DFT results

| Crystal | Symmetry | System | Theory | Remark | Result |
|---|---|---|---|---|---|
| BPSe4 | I-4 | holes | r2SCAN with spin–orbit coupling | - | highest power factor over relaxation time (300 K) 11 ×10¹⁰ W/(m K² s); highest power factor over relaxation time (600 K) 28 ×10¹⁰ W/(m K² s); highest power factor over relaxation time (900 K) 41 ×10¹⁰ W/(m K² s) |
| CdMgSe2 | #38 | biaxially strained by -0.5% in the (100) plane | HSE06+BSE | - | median energy of the optical transitions 5.174 eV |
| thortveitite-type Mn2As2O7 | - | FM | r²SCAN | - | largest spin moment on one atom 4.563 μB |
| SnIn2PdBa | #107 | - | r²SCAN | - | states at Fermi level with spin-orbit coupling 0.41 per eV per atom |
| AuPtFe2 | #47 | - | r2SCAN with spin–orbit coupling | - | orbital moments (spins along b, Au) 0.031 μB; orbital moments (spins along c, Au) 0.039 μB |
| ZnIr2Hf | #225 | - | r²SCAN | - | states at the Fermi level per eV per atom of its element (Hf 5d) 0.062; states at the Fermi level per eV per atom of its element (Ir 5d) 0.099; states at the Fermi level per eV per atom of its element (Zn 3d) 0.002 |
| Fe2CrCSn | #123 | Mn incorporated on the Cr sublattice (MnCr), x_Mn = 16.7% | PBEsol+DMFT | - | largest lasting moment of a d shell in the paramagnet 1.241 μB; largest instantaneous moment of a d shell 2.252 μB |
| AlInS2 | #46 | - | PBEsol | - | hole mass (harmonic mean over directions) 0.499 m_e; shear modulus (Hill average) 22.01 GPa; Young's modulus (Hill average) 54.70 GPa; Poisson's ratio (Hill average) 0.243; longitudinal speed of sound in a polycrystal 4.178 km/s; transverse speed of sound in a polycrystal 2.435 km/s |
| TmNiAl4 | Cmcm | - | r²SCAN | - | field gradient Vzz (Ni) -2.00 ×10²¹ V/m²; field gradient's asymmetry (Ni) 0.92; quadrupole coupling size (Ni) 7.84 MHz; highest NQR line (Ni) 4.44 MHz |
| CuZn2Cl6 | C2/c | - | r2SCAN+U+rVV10 | - | energy above hull 50 meV/atom; density 3.20 g/cm³ |
| Ca3Sr2P4 | #14 | - | r²SCAN | - | elastic constant (C46) 9.5 GPa |
| ZrNBr | #166 | Se incorporated on the Br sublattice (SeBr) | HSE06 | further charges may be stable | transition level above valence band (0/-1) 0.57 eV; transition level below conduction band (0/-1) 1.79 eV |
| TiPt3K2I6Cl6 | #12 | start: HSE06 | GW (G₀W₀@HSE06) | - | calculated band gap 2.31 eV |
| Sc2GeSe4 | #227 | Sc antisite on the Ge site (ScGe) | DD-RSH-CAM | - | transition level above valence band (+1/0) 1.25 eV; transition level below conduction band (+1/0) 0.02 eV |
| Na3VSiO7B | #11 | - | HSE06 | - | calculated band gap 3.10 eV |
| scheelite-type HfGeO4 | - | - | r2SCAN+D4 | - | isotropic shear modulus 106 GPa; isotropic Young's modulus 277 GPa; isotropic Poisson's ratio 0.309; elastic constant C11 448 GPa; elastic constant C12 185 GPa; elastic constant C13 146 GPa |